Simulation summary

| compound | space group | system | method | cleaving energy [J/m²] |
|---|---|---|---|---|
| ZnTe | R-3m | two-dimensional crystal, 3 layers | HSE06+D3 | 0.22 |
| AgBSe2 | P-1 | two-dimensional crystal, 1 layer | r2SCAN+D3(BJ) | 0.22 |
| BiSbS3 | C2/m | two-dimensional crystal, 1 layer | PET-MAD-S 1.6+D3(BJ) (machine-learned potential) | 0.28 |
| Mo5S6Se4 | Cm | sheet, 1 layer | r2SCAN+D3(BJ) | 0.44 |
| bulk Janus 2H-MoSSe | - | two-dimensional crystal, 4 layers | PET-OMat-S+D3(BJ) (machine-learned potential) | 0.57 |
| InSbSe | Pm | two-dimensional crystal, 2 layers | rVV10 | 0.38 |